FeCo5 (P-1) by r²SCAN -> average Bader volume of Fe 10.7 Å³, average Bader volume of Co 11.2 Å³
YNb2Pd9 (I4/mmm) by r²SCAN -> average Bader volume of Y 13.3 Å³, average Bader volume of Nb 12.9 Å³, average Bader volume of Pd 17.0 Å³
La2RhIrB2N2 (P-4m2) by r²SCAN -> average Bader volume of La 19.1 Å³, average Bader volume of Rh 15.7 Å³, average Bader volume of Ir 18.1 Å³, average Bader volume of B 5.2 Å³, average Bader volume of N 15.3 Å³
CuIn3Se5 (P1) by r²SCAN+rVV10 -> average Bader volume of Cu 15.6 Å³, average Bader volume of In 21.0 Å³, average Bader volume of Se 32.3 Å³
SbSe (C2/m) by r²SCAN+rVV10 -> average Bader volume of Sb 27.5 Å³, average Bader volume of Se 31.6 Å³
CuIBr3 (P-1) by r²SCAN+rVV10 -> average Bader volume of Cu 14.3 Å³, average Bader volume of I 42.5 Å³, average Bader volume of Br 34.8 Å³
InCr4Se8 (F-43m) by r²SCAN -> average Bader volume of In 20.9 Å³, average Bader volume of Cr 10.8 Å³, average Bader volume of Se 29.3 Å³
ZrWMoO8 (R3) by r²SCAN -> average Bader volume of Zr 10.2 Å³, average Bader volume of W 10.6 Å³, average Bader volume of Mo 10.2 Å³, average Bader volume of O 16.6 Å³
LaCo2Ga5 (Immm) by r²SCAN -> average Bader volume of La 22.4 Å³, average Bader volume of Co 14.7 Å³, average Bader volume of Ga 16.5 Å³
Ba3Au2In7 (R-3m) by r²SCAN -> average Bader volume of Ba 29.1 Å³, average Bader volume of Au 27.0 Å³, average Bader volume of In 28.5 Å³
KCuRhBr6 (C2) by r²SCAN+U+rVV10 -> average Bader volume of K 22.2 Å³, average Bader volume of Cu 11.6 Å³, average Bader volume of Rh 14.5 Å³, average Bader volume of Br 35.0 Å³
NiFeTe2 (P-4m2) by r²SCAN+rVV10 -> average Bader volume of Ni 13.9 Å³, average Bader volume of Fe 12.5 Å³, average Bader volume of Te 31.8 Å³